DFT results

Compound, Symmetry, Method, Strongest infrared line [cm-1], Strongest infrared line's intensity [km/mol], Total infrared intensity [km/mol], Highest polar longitudinal frequency [cm-1]
Be₅Te₃Se₂, I-4m2, r²SCAN, 479, 1775, 4234, 553
strontium nitride hydride, R-3m, r²SCAN, 253, 2851, 6772, 843
Li16Ta2ON8, R-3, r²SCAN, 700, 4609, 16833, 837
P, Pm, r²SCAN+rVV10 and r²SCAN, 268, 3.01, 15.8, 469